- cubic BaSnO3 (space group Pm-3m): GGA-PBEsol volume of the unit cell (Z = 1) 70.10 Å³
- HfGe7N8O4 (space group Imm2, No. 44): MACE-MPA-0 (machine-learned potential) volume of the unit cell (Z = 2) 552.4 Å³
- K2Sn2Se5S (space group P1, No. 1): MACE-MPA-0 (machine-learned potential) volume of the unit cell 329.1 Å³, number of atoms in the cell 10
- Fe2TiGa (space group Fm-3m): r²SCAN volume of the unit cell 211.8 Å³, number of formula units Z 4
- (NOF2)(BF4) (space group C2): r2SCAN+rVV10 volume of the unit cell (Z = 2) 206.1 Å³
- copper aluminum tin selenide CuAlSnSe4 (space group Imma, No. 74): WC volume of the unit cell 616.5 Å³, number of formula units Z 4
- cesium hafnium telluride Cs2HfTe3 (space group C2/c, No. 15): GGA-PBE volume of the unit cell (24 atoms) 1120 Å³
- zinc blende SiGe: DFT-LDA volume of the unit cell 167.5 Å³, number of formula units Z 4
- TlLaTeSe (space group F-43m, No. 216): r2SCAN+rVV10 volume of the unit cell (Z = 16) 2191 Å³
- cesium indium oxide CsInO2 (space group P6_3/mmc, No. 194): MACE-MPA-0 (machine-learned potential) volume of the unit cell 141.1 Å³, number of formula units Z 2
- vacancy-ordered double perovskite cesium hexaiodostannate: r²SCAN volume of the unit cell (36 atoms) 1660 Å³, volume per atom 46.10 Å³
- rubidium silver zinc oxide RbAgZnO2 (space group I4mm, No. 107): r2SCAN+D3(BJ) volume of the unit cell 182.4 Å³, number of formula units Z 2
- zinc cadmium selenide ZnCdSe2 (space group Pmn2_1, No. 31): vdW-DF-cx volume of the unit cell 204.1 Å³, number of formula units Z 2
- manganic phosphate (space group C2/c, No. 15): r2SCAN+U volume of the unit cell (24 atoms) 264.5 Å³
- scandium magnesium zinc silicide Sc2MgZnSi2 (space group Immm, No. 71): r²SCAN volume of the unit cell 214.9 Å³, number of formula units Z 2
- molybdenum phosphide (space group P-6m2, No. 187): PET-OMAD-S (machine-learned potential) volume of the unit cell 28.14 Å³, number of atoms in the cell 2, volume per atom 14.07 Å³